Simulation summary

At the r²SCAN level, Au6Al2Ge in C2/m shows an electrons per atom (filled shells, Au 5d) of 9.7, a band centre from the Fermi level (filled shells, Au 5d) of -4.92 eV, an electrons per atom (filled shells, Al 3p) of 2.3, a band centre from the Fermi level (filled shells, Al 3p) of -4.17 eV, an electrons per atom (filled shells, Ge 4s) of 1.7 and a band centre from the Fermi level (filled shells, Ge 4s) of -8.31 eV.
According to r²SCAN+rVV10, Cs4Ti3S14 in C2/c has a density of 3.32 g/cm³, an energy above competing phases of -20 meV/atom and a cohesive energy of 4.12 eV/atom.
At the r²SCAN+rVV10 level, I4/mmm TaNi2(110) on P63/mmc Ti(0001) shows a work of separation of 4.70 J/m², a shortest distance across of 2.37 Å and a contact potential of 0.216 eV.
At the r²SCAN with HSE06's shift level, amorphous In76Sn17Hf7 oxide (remark: a learned potential made the glass) shows a theoretical Tauc gap of 2.280 eV and a refractive index at 633 nm of 2.105.
According to r²SCAN, monoclinic Na₃PaU₂S₆ in No. 12 has a sizes of spin moments (with spin-orbit coupling, Pa) of 1.01 μB and a sizes of spin moments (with spin-orbit coupling, U) of 2.38 μB.
According to r²SCAN and r²SCAN+rVV10, InAsSe3 in Cmc21 (remark: signs depend on the cell's orientation) has a Pockels coefficient (r51) of -17.3 pm/V, a Pockels coefficient (r33) of 8.68 pm/V, a Pockels coefficient (r13) of -4.38 pm/V, a Pockels coefficient (r23) of 2.41 pm/V and a Pockels coefficient (r42) of 1.77 pm/V.
At the SevenNet-0 (machine-learned potential) level, trigonal Ba₃SnTi₂O₉ in No. 164 shows a volume of 14 Å³/atom.
At the GFN1-xTB (tight binding) level, rhombohedral ordered WS₁.₅Se₀.₅ in No. 160 (remark: doubtful: it relaxed to a cell whose proportions differ from the given one's by over 8%) shows a volume of 17 Å³/atom.
At the r²SCAN+U+rVV10 level, orthorhombic Mn(OH)Cl(100) in No. 62 (OHCl-terminated, with Mn beneath, from the bulk band edges) shows a surface electron affinity of 2.5 eV.
At the r²SCAN with HSE06 band edges level, Se vacancy in chalcopyrite CuAlSe2 in I-42d (in the growth that favours it most) shows a formation energy with Fermi level at valence band top (charge +2) of 1.50 eV, a formation energy with Fermi level at valence band top (charge +1) of 2.81 eV, a formation energy with Fermi level at valence band top (charge 0) of 2.43 eV, a formation energy with Fermi level at valence band top (charge -1) of 4.03 eV, a formation energy with Fermi level at valence band top (charge -2) of 6.15 eV and a formation energy with Fermi level at valence band top (charge -3) of 9.41 eV.
At the r²SCAN level, hexagonal NbFe₆P₄ in No. 187 shows a net moment of 0.0 μB/atom.
According to r²SCAN+rVV10, monoclinic K₂TlPaSe₄ in No. 10 has an electron density of states mass of 12 m_e, an effective density of conduction states at 300 K of 1.1e+21 per cm³, a distance to the next conduction band of 0.03 eV, a hole mass of 0.73 m_e, a hole density of states mass of 0.93 m_e and an effective density of valence states at 300 K of 2.2e+19 per cm³.